Ga5BN5P (Cm); PET-MAD-S 1.6 (machine-learned potential); unit cell volume (24 atoms): 277.4 Å³
La2ScNiPt2C4 (P4/mmm); r²SCAN; unit-cell volume (10 atoms): 169.0 Å³; volume per atom: 16.90 Å³
Hf2AlN MAX phase (P63/mmc); r²SCAN; cell volume: 125.0 Å³; number of atoms in the cell: 8; volume per atom: 15.63 Å³
ordered SrTe0.25S0.75 (Pm-3m); GGA-PBEsol; volume of the unit cell (8 atoms): 234.4 Å³
ThCdNAs (R-3m); GGA-PBEsol; unit cell volume (hexagonal axes): 485.8 Å³; number of formula units Z: 6
CsLi3Np2S6 (C2/m); r²SCAN+rVV10; cell volume (24 atoms): 613.7 Å³
KAcN2H2 (Cm); r²SCAN; unit cell volume: 190.9 Å³; number of atoms in the cell: 12
Cd6SSe2Te3 (Pmm2); PET-OMAD-S (machine-learned potential); volume of the unit cell: 365.4 Å³; number of atoms in the cell: 12